DFT results

Q: What does DFT (r2SCAN) give for HfNb2Pd5Pt4 (space group No. 139)?
A: The Re(ε) at 633 nm is 14 and the dielectric loss factor ε″ at 633 nm wavelength is 23.

Task: estimate the r²SCAN+rVV10 result for La3IrNSe (space group P21/m).
Answer: Re(ε) at 633 nm 9.3 and dielectric loss factor ε″ at 633 nm wavelength 5.3

Task: estimate the r²SCAN+rVV10 result for S4TiV (space group No. 12).
Answer: Re(ε) at 633 nm 7.4 and dielectric loss factor ε″ at 633 nm wavelength 15

Task: estimate the DFT (r2SCAN) result for Nb2PdSi2 (space group No. 12).
Answer: Re(ε) at 633 nm 3.5 and dielectric loss factor ε″ at 633 nm wavelength 22

Q: What does DFT (r2SCAN) give for AcReH9 (space group P63/mmc)?
A: The Re(ε) at 633 nm is 5.4 and the dielectric loss factor ε″ at 633 nm wavelength is 3.3.

Task: estimate the DFT (r2SCAN) result for CuIn4Mg (space group No. 140).
Answer: Re(ε) at 633 nm -34 and dielectric loss factor ε″ at 633 nm wavelength 30

Q: What does DFT (r2SCAN) give for HfRuTa2 (space group No. 71)?
A: The Re(ε) at 633 nm is 7.5 and the dielectric loss factor ε″ at 633 nm wavelength is 33.

Task: estimate the DFT (r2SCAN) result for VMoCrMn (space group F-43m).
Answer: Re(ε) at 633 nm 11 and dielectric loss factor ε″ at 633 nm wavelength 33